[r2SCAN with HSE06 band edges] CoNbO4 [C2/m], Co(Nb): (−1/−2) level relative to the valence band maximum = 2.39 eV, (−1/−2) level's depth below the conduction band minimum = 0.97 eV
[r2SCAN+rVV10 with HSE06 band edges] Cu2MoSe4 [P-42m], V(Cu): acceptor ionization energy (0/−1) = 0.14 eV, (0/−1) level's depth below the conduction band minimum = 1.21 eV
[DFT-HSE06] bixbyite In2O3, C(O)–Zn(In) pair (remark: C_O–Zn_In(+5) may not be converged): (+5/+3) level relative to the valence band maximum = 1.91 eV, (+5/+3) level's depth below the conduction band minimum = 0.69 eV
[DFT-HSE06] CaInF5 [C2/c], interstitial H: (+1/−1) level relative to the valence band maximum = 5.70 eV, (+1/−1) level's depth below the conduction band minimum = 1.67 eV
[DFT-HSE06] ordered In0.5Al0.5Sb [R3m], Mg(Al): acceptor ionization energy (0/−1) = 0.03 eV, (0/−1) level's depth below the conduction band minimum = 1.13 eV
[DFT-HSE06] Zn3Te2Se [Cc], V(Zn), 4a (0, 0.08, 0): (+2/−1) level relative to the valence band maximum = 0.21 eV, (+2/−1) level's depth below the conduction band minimum = 2.01 eV, (−1/−2) level relative to the valence band maximum = 0.22 eV, (−1/−2) level's depth below the conduction band minimum = 2.01 eV
[DFT-HSE06] RbLaW2O8 [C2/m], La(Rb): (+2/+1) level relative to the valence band maximum = 3.97 eV, (+2/+1) level's depth below the conduction band minimum = 1.23 eV, (+1/−1) level relative to the valence band maximum = 4.25 eV, (+1/−1) level's depth below the conduction band minimum = 0.95 eV
[DFT-HSE06] InGaZnO4 [P2/m], Si(Ga)–V(In) pair, compositionally ordered alloy (remark: Si_Ga–v_In can rearrange into a lower defect): (−1/−2) level relative to the valence band maximum = 1.22 eV, (−1/−2) level's depth below the conduction band minimum = 1.76 eV
[DD-RSH-CAM] Ba2NdSbO6 [R-3], V(Sb) (remark: further charges may be stable; 4f levels left out): (+3/+1) level relative to the valence band maximum = 2.75 eV, (+3/+1) level's depth below the conduction band minimum = 4.39 eV, (+1/−1) level relative to the valence band maximum = 2.92 eV, (+1/−1) level's depth below the conduction band minimum = 4.22 eV
[r2SCAN+rVV10 with HSE06 band edges] Te2O3F2 [P-1], C(O), Wyckoff position 2i (0.01, 0.87, 0.7) (remark: further charges may be stable): (+4/+3) level relative to the valence band maximum = 1.55 eV, (+4/+3) level's depth below the conduction band minimum = 3.11 eV, (+3/+2) level relative to the valence band maximum = 1.62 eV, (+3/+2) level's depth below the conduction band minimum = 3.04 eV, (+2/−2) level relative to the valence band maximum = 2.62 eV, (+2/−2) level's depth below the conduction band minimum = 2.04 eV
[r2SCAN with HSE06 band edges] RuPSe [P21/c], I on Se's site: (+1/0) level relative to the valence band maximum = 0.60 eV, donor ionization energy (+1/0) = 0.21 eV, acceptor ionization energy (0/−1) = 0.72 eV, (0/−1) level's depth below the conduction band minimum = 0.09 eV
[DD-RSH-CAM] ordered ZnTe0.5Se0.5 [I-42d], F(Te): (+1/−1) level relative to the valence band maximum = 1.89 eV, (+1/−1) level's depth below the conduction band minimum = 0.91 eV
[r2SCAN with HSE06 band edges] LiNbO3-type MgTiO3 [R3c], interstitial Ti (remark: further charges may be stable): (+4/+3) level relative to the valence band maximum = 2.96 eV, (+4/+3) level's depth below the conduction band minimum = 2.15 eV, (+3/+2) level relative to the valence band maximum = 3.57 eV, (+3/+2) level's depth below the conduction band minimum = 1.54 eV
[DFT-HSE06] α-quartz SiO2 [P3221], Mg on Si's site next to interstitial Li (remark: the host may rearrange around Mg_Si–Li_i(+2)): (+2/+1) level relative to the valence band maximum = 0.48 eV, (+2/+1) level's depth below the conduction band minimum = 7.31 eV
[DFT-HSE06] Al11O15N [P1], Al vacancy, site 1a at 0.27 0.75 0.74: (+1/0) level relative to the valence band maximum = 0.31 eV, donor ionization energy (+1/0) = 5.65 eV, (−2/−3) level relative to the valence band maximum = 4.01 eV, (−2/−3) level's depth below the conduction band minimum = 1.94 eV
[r2SCAN with HSE06 band edges] Zr3GeO8 [I-42m], Al on Ge's site: (+1/−1) level relative to the valence band maximum = 0.95 eV, (+1/−1) level's depth below the conduction band minimum = 4.77 eV
[DFT-r2SCAN] diamond cubic Si [Fd-3m], Ga on Si's site next to In on Si's site: acceptor ionization energy (0/−1) = 0.40 eV, (−1/−2) level relative to the valence band maximum = 0.86 eV
[DD-RSH-CAM] BGO (Bi4Ge3O12), Ge(i): (−2/−3) level relative to the valence band maximum = 4.94 eV, (−2/−3) level's depth below the conduction band minimum = 1.14 eV, (−3/−4) level relative to the valence band maximum = 5.53 eV, (−3/−4) level's depth below the conduction band minimum = 0.56 eV
[DFT-HSE06] ordered Sn0.25Ge0.75O2 [Immm], Al(Sn) (remark: further charges may be stable): acceptor ionization energy (0/−1) = 0.60 eV, (0/−1) level's depth below the conduction band minimum = 2.70 eV
[DFT-HSE06] C-type Sc2O3, F(O)–V(Sc) pair (remark: the host may rearrange around F_O–v_Sc(+1)): (+1/−2) level relative to the valence band maximum = 1.59 eV, (+1/−2) level's depth below the conduction band minimum = 4.10 eV
[r2SCAN with HSE06 band edges] alpha-Al2O3, B(O) (remark: further charges may be stable): acceptor ionization energy (0/−1) = 5.15 eV, (0/−1) level's depth below the conduction band minimum = 2.95 eV, (−1/−2) level relative to the valence band maximum = 6.27 eV, (−1/−2) level's depth below the conduction band minimum = 1.82 eV, (−2/−3) level relative to the valence band maximum = 7.80 eV, (−2/−3) level's depth below the conduction band minimum = 0.29 eV
[DFT-HSE06] Bi3In5S12 [C2/m], N(S), Wyckoff position 4i (0.19, 0, 0.35): (+3/−1) level relative to the valence band maximum = 0.90 eV, (+3/−1) level's depth below the conduction band minimum = 1.18 eV
[DFT-HSE06] β-Li3BN2, C(N), Wyckoff 4e, x = 0.07, y = 0.56, z = 0.78: (+1/0) level relative to the valence band maximum = 0.63 eV, donor ionization energy (+1/0) = 4.07 eV, acceptor ionization energy (0/−1) = 1.68 eV, (0/−1) level's depth below the conduction band minimum = 3.02 eV
[DFT-HSE06] Dy2O3 [Ia-3], interstitial C (remark: 4f levels left out): (+4/+2) level relative to the valence band maximum = 2.41 eV, (+4/+2) level's depth below the conduction band minimum = 3.07 eV, (+2/+1) level relative to the valence band maximum = 3.29 eV, (+2/+1) level's depth below the conduction band minimum = 2.20 eV, (+1/0) level relative to the valence band maximum = 3.48 eV, donor ionization energy (+1/0) = 2.01 eV
[DFT-HSE06] ordered Mg0.25Cd0.75Te [I-42m], V(Te): (+2/0) level relative to the valence band maximum = 1.12 eV, (+2/0) level's depth below the conduction band minimum = 0.89 eV
[DFT-HSE06] LaAsO4 [I4_1/a], Si(As): acceptor ionization energy (0/−1) = 1.25 eV, (0/−1) level's depth below the conduction band minimum = 5.02 eV
[DFT-HSE06] ordered Mg0.75Hg0.25S [P-43m], F(S): (+1/−1) level relative to the valence band maximum = 2.39 eV, (+1/−1) level's depth below the conduction band minimum = 0.59 eV
[DFT-HSE06] AgAlSeS [Cc], interstitial H: (+1/−1) level relative to the valence band maximum = 1.71 eV, (+1/−1) level's depth below the conduction band minimum = 0.98 eV
[r2SCAN with HSE06 band edges] Sr3Ga3SbSi2O14 [P321], Mg(Ga) (remark: further charges may be stable): acceptor ionization energy (0/−1) = 1.73 eV, (0/−1) level's depth below the conduction band minimum = 3.78 eV
[DFT-HSE06] Si2(CN2)N2 [Aea2], Zr(C): (+2/+1) level relative to the valence band maximum = 0.54 eV, (+2/+1) level's depth below the conduction band minimum = 5.26 eV, (+1/0) level relative to the valence band maximum = 1.80 eV, donor ionization energy (+1/0) = 3.99 eV
[DFT-HSE06] Cu2HgSnTe2Se2 [C2], V(Cu): acceptor ionization energy (0/−1) = 0.04 eV, (0/−1) level's depth below the conduction band minimum = 0.33 eV
[r2SCAN with HSE06 band edges] Heusler Fe2TiSi, B(Si): acceptor ionization energy (0/−1) = 0.00 eV, (0/−1) level's depth below the conduction band minimum = 1.93 eV